First-principles data

r²SCAN gives Mo2NiRh (space group Cmmm) a λ of 0.541 and an electronic mean free path at room temperature of 5.732 nm. r²SCAN predicts that Y2PtAu (space group Amm2, orthorhombic) (at the lattice parameters of Y2PtCu) has a λ of 0.289 and an electronic mean free path at room temperature of 9.564 nm. PBEsol predicts that Nb2TaMo (space group C2/m, monoclinic) (at the lattice parameters of Nb2WMo) has a λ of 0.797 and an electronic mean free path at room temperature of 5.277 nm. r²SCAN gives V2WSi6 (space group C222, orthorhombic) a λ of 0.312 and an electronic mean free path at room temperature of 6.439 nm.